DFT results

- Ru3IrS8 in R-3: DFT-r2SCAN conventional cell volume (hexagonal axes) 538.9 Å³, number of formula units Z 3
- lutetium scandium sulfide (LuSc2S4) in No. 12: DFT-HSE06 conventional cell volume (Z = 2) 293.2 Å³